Simulation summary

HSE06 configuration-coordinate curves, with band edges from PBE+U shifted to HSE06 run on Ca–P complex in 8-nm-thick Al2Ga17In17N36 finished: electron-capture barrier energy = 0.136 eV